{"formula": "trigonal CsGeSiH", "sg": "P3m1, trigonal", "xc": "derived from G₀W₀@r2SCAN (with r2SCAN's spin-orbit coupling added)", "theoretical absolute deviation of the G0W0 bandgap with spin-orbit coupling from 1.7 eV [eV]": 0.42}